Computed values

1. distorted perovskite strontium hafnium sulfide: DFT-HSE06 calculated band gap 1.51 eV
2. hexagonal vanadium aluminum carbide (0001)/hexagonal molybdenum monocarbide (11-20): r2SCAN+rVV10 interfacial work of separation 5.97 J m-2, closest atomic contact across the interface 2.20 angstrom, Φ(V2AlC) − Φ(MoC) 0.618 eV
3. trigonal TiTaNbMo6 [P312, No. 149], -0.75% (0001) biaxial strain: v2-sregTM density of states within about 0.2 eV of the Fermi energy 0.676 states/eV per atom
4. chalcopyrite CuBSe2 [I-42d], Se on B's site, in the growth that favours it most: r2SCAN with HSE06 band edges formation energy for E_F in the middle of the band gap 2.42 eV
5. cubic LuRh2(110)/rhombohedral RbLuO2(10-14): r2SCAN+rVV10 (remark: this method failed a lab check: work of separation) interfacial work of separation 1.68 J m-2
6. monoclinic KSc2NbO6 [C2/m, No. 12], constrained to the KY2NbO6 lattice: DD-RSH-CAM calculated band gap 6.24 eV
7. ZrH2Cl3 [P63/mmc]: r2SCAN+rVV10 reflectivity (450 nm) 6 %, reflectivity (550 nm) 24 %, reflectivity (633 nm) 34 %, reflectivity (650 nm) 34 %
8. cubic MgHg3Se4 (210) surface [P-43m, No. 215], terminated by half a layer of Hg, with half a layer of Se, Mg (out of MgHg) and 2 Se beneath and, on the other side, terminated by Hg (out of MgHg), with half a layer of Se, half a layer of Hg and 2 Se beneath: r2SCAN+rVV10 avg. surface energy γ_s 0.35 J m-2, tensile surface stress averaged over both faces and all in-plane directions 0.2 N/m
9. monoclinic CaSiP2O8 [C2/c, No. 15], -3.6% [001] uniaxial strain, lateral dimensions fixed: DFT-PBEsol total energy per atom referenced to zero strain 8.280 meV per atom, uniaxial normal stress (compression negative) -6.445 GPa
10. monoclinic KMnPaO5 [C2/c, No. 15]: r2SCAN+U shifted to the HSE06 gap refractive index (589 nm, 22° from c) 2.11, refractive index along the b axis at 589 nm 2.29, index of refraction at 47° to the a-axis for a wavelength of 589 nm 2.36
11. trigonal Zn5Te4Se [P3m1, No. 156]: r2SCAN+rVV10 E above hull 23 meV per atom, E_coh 2.68 eV per atom, density ρ 5.64 g/cm3, formation enthalpy with spin-orbit coupling -0.562 eV per atom
12. orthorhombic Cs3TaS4 [Pnma, No. 62]: r2SCAN+rVV10 elastic stiffness constant C11 32.6 GPa, elastic stiffness constant C12 15.1 GPa, elastic stiffness constant C13 11.0 GPa, elastic stiffness constant C22 25.2 GPa, elastic stiffness constant C23 14.2 GPa, elastic stiffness constant C33 30.9 GPa
13. cubic Zr2Mn6B [Fm-3m, No. 225], two-up, one-down spin sequence: DFT-r2SCAN calculated band gap 0.00 eV
14. orthorhombic Fe5Ru [Cmmm, No. 65]: PET-OMat-S (machine-learned potential) lowest zone-center optical phonon frequency (negative if imaginary) 145.6 cm^-1
15. rhombohedral Ag3Si2 [R-3m, No. 166], constrained to the Cu3Si2 lattice: DFT-PBEsol lowest zone-center optical phonon frequency (negative if imaginary) 95.15 cm^-1
16. tetragonal MnFe8 [I4/mmm, No. 139], interchange of one Fe atom and one Mn atom, charge: 0: DFT-r2SCAN total energy change on exchanging the positions of two nearby atoms -0.18 eV
17. Sc2MgPd4Sn [R-3m]: DFT-r2SCAN ε_2 at 3 eV excluding the intraband (Drude) term 9.5, ε_2 at 5 eV excluding the intraband (Drude) term 11
18. Mg2CdZn2S5 [I-4m2], at 300 K: DFT-r2SCAN median MFP of heat-carrying phonons 95 nm, median speed of heat-carrying phonons 2.5 km s⁻¹, median phonon scattering time for heat-carrying modes 39 ps
19. Ni72Pt28 glass: DFT-r2SCAN (remark: a learned potential made the glass) density ρ 13.1 g/cm3
20. hexagonal Y2Pt7Ga12 [P-6, No. 174]: DFT-r2SCAN DOS(E_F) 0.20 per eV per atom
21. tetragonal V2Ni2GeSi [P4mm, No. 99]: DFT-PBEsol lowest zone-center optical phonon frequency (negative if imaginary) 129.8 cm^-1, phonon-induced electrical resistivity parallel to the basal plane at 300 K 51.73 uOhm cm, phonon-limited resistivity along the c axis at 300 K 19.75 uOhm cm, EPC constant λ 0.299, average distance an electron travels between collisions at 300 K 3.439 nm
22. monoclinic Cu2Ti3Nb2O12 [C2, No. 5]: DFT-HSE06 E_f -2.60 eV per atom
23. rhombohedral CaSn2Sb2 [R-3m, No. 166]: r2SCAN+rVV10 average Bader charge of Ca 1.41 e, average Bader charge of Sn 0.34 e, average Bader charge of Sb -1.05 e
24. Rb4OCl [C2/c]: r2SCAN+rVV10 maximum ρλ over the transport axes 228 ×10⁻¹⁶ Ω m²
25. ScWSi [Pnma], (101) surface, slab: large: BEEF-vdW, on RPBE's structures C adsorption energy (BEEF-vdW) 0.96 eV, O adsorption energy (BEEF-vdW) -3.17 eV, ΔE_C* − ΔE_O* from BEEF-vdW 4.12 eV
26. Ta4AlGe [I422]: SOGGA density of states within about 0.2 eV of the Fermi energy 0.605 states/eV per atom
27. tetragonal PdCu3Be4 [I4/mmm, No. 139]: revTPSS E_f -0.22 eV per atom
28. amorphous 78ZrO2–22Ta2O5 (mol%): r2SCAN+rVV10 (remark: a learned potential made the glass; this method failed its lab check; its conductivities tend to be low) thermal conductivity (Allen-Feldman, 300 K) 0.891 W/mK, α(300 K) 0.363 mm²/s
29. orthorhombic Cd2Hg3S2Te3 [Imm2, No. 44], at 6 gigapascals: DFT-PBEsol density of states within about 0.2 eV of the Fermi energy 0.357 states/eV per atom
30. Ba2MnAlS5 [Cmc21]: r2SCAN+rVV10 E above hull 82 meV per atom, E_coh 4.71 eV per atom, density ρ 3.93 g/cm3
31. C-type vanadium(III) metaphosphate: r2SCAN+U m_e* 26.00 m_0
32. ZrPd2Al5 [I4/mmm], (100) surface, 6.1 Å film: DFT-HSE06 (remark: doubtful: it includes the strain energy of another functional's geometry) surface energy γ 1.73 J m-2